1. cubic perovskite LaNiO₃: r2SCAN+U N_5d(EF) of La in states/(eV·La atom) 0.002, N_4f(EF) of La in states/(eV·La atom) 0.002, N_3d(EF) of Ni in states/(eV·Ni atom) 0.15, N_2p(EF) of O in states/(eV·O atom) 0.11
2. YMgCu₂Ga₂ intermetallic in No. 164: DFT (r2SCAN) L* value 74, a* 5, CIELAB b* 0.00, C* 5
3. langasite-type BTGS: DFT (r2SCAN) Si–O nearest-neighbor distance 1.59 Å, Ga–O nearest-neighbor distance 1.82 Å, Ta–O nearest-neighbor distance 1.99 Å, Ba–O nearest-neighbor distance 2.69 Å
4. HfWV2C4 in C2/m: DFT (LDA) (remark: doubtful: it includes the strain energy of another functional's geometry) ΔEf -0.45 eV per atom
5. hexagonal FeInO₃ in No. 194, gap: HSE06, wavelength: 589, thickness: 200: r2SCAN+U with independent particles and HSE06's gap, where absorption reaches 1 per μm (remark: by direct transitions alone, 0.10 eV above the indirect gap) E(α = 1 μm⁻¹) 3.17 eV
6. MgCdZn₂S₄ (magnesium cadmium zinc sulfide) in No. 121: r2SCAN shifted to the HSE06 gap long-wavelength limit of the optical refractive index n∞ 2.21, high-frequency relative permittivity 4.87, refractive index at 589 nm 2.30, optical anisotropy Δn in the long-wavelength limit 0.004, birefringence value (Δn) at λ = 589 nm 0.005, Abbe number 17
7. La2PdGa12 in P4/nbm: DFT (r2SCAN) ε′(633 nm) 2.0, imaginary part of the dielectric function at 633 nm 26
8. wurtzite indium phosphide, vanadium replacing In: hybrid DFT (HSE06) acceptor ionization energy (0/1-) 1.46 eV, charge-state transition level (0/1-) under the CBM 0.02 eV